Simulation summary

We ran DFT-PBEsol on neutral oxygen in an interstitial position in tetragonal PdPt6V [No. 123] (32-atom host supercell) and found that its DOS within ~0.4 eV of E_F is 1.036 states/eV per atom. When CdIn5 [P4/mmm] is calculated with DFT (r2SCAN), the density ρ is 7.449 g/cm³, the average nearest-neighbour interatomic distance is 3.255 angstrom, the unit-cell edge length a is 3.368 angstrom, the c lattice constant is 13.49 angstrom and the average distance from the Cd site to its 12 nearest neighbors is 3.255 angstrom. We ran DFT (r2SCAN) on triclinic AlSrSi5O2N7 [No. 1] and found that its electron effective mass for density of states calculations is 0.47 m0, its conduction-band effective DOS at 300 K is 8.1e+18 cm⁻³, its spacing of the two lowest CBs is 1.17 eV, its effective mass of a hole (m*_h) is 2.1 m0, its effective hole mass for density of states calculations is 2.3 m0 and its N_V (300 K) is 8.9e+19 cm⁻³. When monoclinic ErPrNa2Se4 [No. 10] is calculated with r2SCAN+rVV10 (remark: 4f levels left out), the energy above hull (E_hull) is 11 meV atom⁻¹ and the density ρ is 5.36 g/cm³.